- Fe3Ga (Pm-3n): DFT (r2SCAN) interband imaginary permittivity ε″ at 0.5 eV 44, interband imaginary permittivity ε″ at 0.75 eV 30, interband imaginary permittivity ε″ at 1 eV 23, interband imaginary permittivity ε″ at 1.25 eV 20, interband imaginary permittivity ε″ at 1.5 eV 22, interband imaginary permittivity ε″ at 2 eV 20
- Zr3Ru4In (R-3m): DFT (r2SCAN) interband imaginary permittivity ε″ at 0.5 eV 32, interband imaginary permittivity ε″ at 0.75 eV 17, interband imaginary permittivity ε″ at 1 eV 19, interband imaginary permittivity ε″ at 1.25 eV 25, interband imaginary permittivity ε″ at 1.5 eV 28, interband imaginary permittivity ε″ at 2 eV 20
- La3SbPO (P21/m): r²SCAN+rVV10 interband imaginary permittivity ε″ at 3 eV 6.8, interband imaginary permittivity ε″ at 5 eV 6.3
- Bi2InTe4 (R-3m): r²SCAN+rVV10 interband imaginary permittivity ε″ at 0.5 eV 0.11, interband imaginary permittivity ε″ at 0.75 eV 0.85, interband imaginary permittivity ε″ at 1 eV 6.7, interband imaginary permittivity ε″ at 1.25 eV 31, interband imaginary permittivity ε″ at 1.5 eV 31, interband imaginary permittivity ε″ at 2 eV 24
- D03 PrMg3: DFT (r2SCAN) interband imaginary permittivity ε″ at 3 eV 12, interband imaginary permittivity ε″ at 5 eV 4.7
- Zr6FeSi2 (P-62m): DFT (r2SCAN) interband imaginary permittivity ε″ at 0.5 eV 90, interband imaginary permittivity ε″ at 0.75 eV 62, interband imaginary permittivity ε″ at 1 eV 34, interband imaginary permittivity ε″ at 1.25 eV 28, interband imaginary permittivity ε″ at 1.5 eV 25, interband imaginary permittivity ε″ at 2 eV 20
- MgPd2In (P4/mmm): DFT (r2SCAN) interband imaginary permittivity ε″ at 0.5 eV 46, interband imaginary permittivity ε″ at 0.75 eV 22, interband imaginary permittivity ε″ at 1 eV 8.6, interband imaginary permittivity ε″ at 1.25 eV 4.5, interband imaginary permittivity ε″ at 1.5 eV 2.8, interband imaginary permittivity ε″ at 2 eV 3.5
- TbOsB4 (Pbam): DFT (r2SCAN) interband imaginary permittivity ε″ at 3 eV 13, interband imaginary permittivity ε″ at 5 eV 12